According to MACE-MPA-0 (machine-learned potential), tetragonal Rb2FeBr4 [I4/mmm] (remark: not the ground state) has a bulk modulus of 16 GPa. At the r2SCAN+rVV10 level, trigonal Sr6Pt2Au [P-31m] shows a density of states within about 0.2 eV of the Fermi level of 0.472 states/eV per atom. At the r2SCAN level, orthorhombic Li3Sr3Ni4N4 [Immm] shows a states at the Fermi level per eV per atom of its element (Sr 4d) of 0.30, a states at the Fermi level per eV per atom of its element (Ni 3d) of 0.74 and a states at the Fermi level per eV per atom of its element (N 2p) of 0.36. According to r2SCAN, Cd2GeSiP4 [I-4] has a strongest infrared line of 463 cm-1, a strongest infrared line's intensity of 997 km/mol, a total infrared intensity of 2781 km/mol and a highest polar longitudinal frequency of 480 cm-1. According to r2SCAN+U, monoclinic Fr3Ni2O4 [P21/m] has a net moment of 0.11 μB per atom. According to HSE06, Bi2HgO4 [C2/m] has a theoretical least direct gap of 3.39 eV, a theoretical band gap with spin-orbit coupling of 2.82 eV and a theoretical least direct gap with spin-orbit coupling of 3.21 eV. At the r2SCAN+U level, Li4ZnMnO6 [C2] shows an energy above hull of 96 meV/atom and a density of 3.97 g/cm³. At the r2SCAN level, tetragonal CaYZnIn [P4mm] shows a mean Bader charge (Ca) of 1.30 e, a mean Bader charge (Y) of 1.44 e, a mean Bader charge (Zn) of -1.37 e and a mean Bader charge (In) of -1.38 e. According to PET-OMat-S (machine-learned potential), rhombohedral Cd6ZnTe7 [R3m] has a volume of 35.4 Å³ per atom. At the r2SCAN+rVV10 level, BaTiSe3 [P63/mmc] shows a mean Bader charge (Ba) of 1.52 e, a mean Bader charge (Ti) of 1.70 e and a mean Bader charge (Se) of -1.07 e. According to r2SCAN, hexagonal MgFe3B2 [P6422] has a magnetisation of 1.11 T and a spin polarisation at Fermi level of -47 %. At the r2SCAN+D3(BJ) level, rhombohedral BiOF [R-3m] (sheared by +1.5% between the [1-100] and [0001] axes) (remark: doubtful) shows a hole mass (harmonic mean over directions) of 1.659 m_e.